DFT results

r²SCAN with HSE06 band edges gives S-site F in tetragonal CuGa<sub>2</sub>AsS<sub>2</sub> [I-4m2] (under the most favorable growth conditions for the defect) (remark: further charges may be stable) a formation energy at the VBM for charge state +1 of 0.94 eV, a formation energy at the VBM for charge state 0 of 1.88 eV and a formation energy at the VBM for charge state -1 of 2.76 eV.
the Bethe-Salpeter equation (on r²SCAN's bands) gives rhombohedral C<sub>2</sub>NF<sub>3</sub> [R3m] (gap: G0W0) a BSE-calculated electron–hole binding energy of the lowest-lying spin-singlet exciton of 5.936 eV, a first bright exciton energy above S<sub>1</sub> of 1446 meV, an energy spacing from the lowest singlet exciton (S<sub>1</sub>) to the first nondark one of 1446 meV, a total oscillator strength density of the lowest-lying bright exciton of 0.80 per nm³, a polarization-maximized oscillator strength of the lowest bright excitonic transition of 1.2 per nm³ and a singlet–triplet energy gap ΔE<sub>ST</sub> of 1522.7 meV.
r²SCAN+rVV10 gives a-Ge<sub>21</sub>P<sub>9</sub>Se<sub>70</sub> (remark: a learned potential made the glass) a mass density (ρ) of 4.00 g/cm3.
r2SCAN gives the (013) facet of orthorhombic Cs<sub>2</sub>Au<sub>3</sub> [Immm] a surface energy per unit area of 0.34 J m-2.